DFT results

Calculations on orthorhombic SrPt2Be2 (No. 70) with r2SCAN meta-GGA yield a conventional cell volume (40 atoms) of 697.2 Å³.
Calculations on CuTi3N2 (P63/mmc) with r2SCAN meta-GGA yield a conventional cell volume (Z = 2) of 137.3 Å³ and a volume per atom of 11.44 Å³.
With r2SCAN meta-GGA, we obtain for trigonal Zr8C3Bi2N3 (No. 164) a conventional cell volume (Z = 1) of 246.6 Å³ and a volume per atom of 15.41 Å³.
Calculations on tetragonal RhPd5 (No. 123) with r2SCAN meta-GGA yield a conventional cell volume of 88.34 Å³ and a number of atoms in the cell of 6.
With r2SCAN meta-GGA, we obtain for tetragonal CsSc19C14 (No. 87) a conventional cell volume of 1081 Å³, a number of atoms in the cell of 68 and a volume per atom of 15.89 Å³.
With PET-MAD-S 1.6+D3(BJ) (machine-learned potential), we obtain for hexagonal CsRbMg2Cl6 (No. 187) a conventional cell volume of 267.9 Å³ and a number of formula units Z of 1.
With r2SCAN meta-GGA, we obtain for Sr2ZnO3 (Immm) a conventional cell volume of 179.0 Å³ and a number of atoms in the cell of 12.
With DFT (PBEsol), we obtain for Ga3Al2AsN2P2 (Cm) a conventional cell volume (20 atoms) of 327.0 Å³.
With r2SCAN+U, we obtain for trigonal MgNi2F6 (No. 162) a conventional cell volume (9 atoms) of 97.65 Å³ and a volume per atom of 10.85 Å³.
With rev-vdW-DF2, we obtain for HfZrS4 (I-4m2) a conventional cell volume of 275.1 Å³, a number of formula units Z of 2 and a volume per atom of 22.92 Å³.
With r2SCAN meta-GGA, we obtain for orthorhombic ScTa6Ge (No. 59) a conventional cell volume (Z = 4) of 587.8 Å³.
With rVV10, we obtain for trigonal CaZn2P2 (No. 164) a conventional cell volume of 97.50 Å³ and a number of formula units Z of 1.
With DFT (PBEsol), we obtain for FeCo3Ga4 (P4/mmm) a conventional cell volume of 91.77 Å³ and a number of atoms in the cell of 8.
With r2SCAN+rVV10, we obtain for rhombohedral Cr16Ta15NbO88 (No. 160) a conventional cell volume (hexagonal axes, 360 atoms) of 5036 Å³.
Calculations on rhombohedral MgBiO3 (No. 148) with DFT (PBEsol) yield a conventional cell volume (hexagonal axes, 30 atoms) of 406.1 Å³.
With DFT-LDA, we obtain for tetragonal NbVMo2 (No. 123) a conventional cell volume (4 atoms) of 59.45 Å³ and a volume per atom of 14.86 Å³.
With vdW-DF-cx, we obtain for hexagonal NbSeTe (No. 186) a conventional cell volume of 147.5 Å³ and a number of formula units Z of 2.
With HSE06+D3, we obtain for orthorhombic ordered TlSe0.5S0.5 (No. 69) a conventional cell volume (32 atoms) of 831.0 Å³.
With DFT (PBEsol), we obtain for rhombohedral ordered GaP0.8As0.2 (No. 160) a conventional cell volume (hexagonal axes) of 617.8 Å³ and a number of atoms in the cell of 30.
Calculations on orthorhombic Ta6W5Co (No. 71) with MACE-MPA-0 (machine-learned potential) yield a conventional cell volume (24 atoms) of 400.0 Å³.
With r2SCAN meta-GGA, we obtain for Nb4AlC3 MAX phase a conventional cell volume (Z = 2) of 207.5 Å³.
With DFT (PBE), we obtain for CsCl-type iron monosilicide a conventional cell volume (2 atoms) of 21.00 Å³ and a volume per atom of 10.50 Å³.
Calculations on rhombohedral Pb2SeTe (No. 166) with SevenNet-l3i5 (machine-learned potential) yield a conventional cell volume (hexagonal axes) of 391.7 Å³ and a number of formula units Z of 3.
Calculations on NiVO3 (P-1) with r2SCANh yield a conventional cell volume of 96.80 Å³ and a number of atoms in the cell of 10.
Calculations on orthorhombic Y3Lu3Al2N (No. 42) with HISS yield a conventional cell volume of 854.3 Å³ and a number of atoms in the cell of 36.
With r2SCAN+rVV10, we obtain for Tl2PtO2 (Ibam) a conventional cell volume (Z = 4) of 390.2 Å³.
Calculations on orthorhombic SrScAgTe3 (No. 63) with HSE06 hybrid DFT yield a conventional cell volume (24 atoms) of 700.2 Å³.
With DFT (PBE), we obtain for CsRbTiBr3I3 (C2) a conventional cell volume of 718.5 Å³ and a number of atoms in the cell of 18.
With r2SCAN meta-GGA, we obtain for tetragonal HfZrCN (No. 99) a conventional cell volume (Z = 2) of 98.28 Å³.
With vdW-DF-cx, we obtain for Zn9Al2Ga (P-1) (remark: doubtful: it relaxed to a cell whose proportions differ from the given one's by over 8%) a conventional cell volume of 176.9 Å³ and a number of formula units Z of 1.
Calculations on cubic TiV4W (No. 216) with HSE06 hybrid DFT yield a conventional cell volume (Z = 4) of 337.6 Å³.
Calculations on alpha2-Ti3Ga with DFT (PBEsol) yield a conventional cell volume (Z = 2) of 125.8 Å³.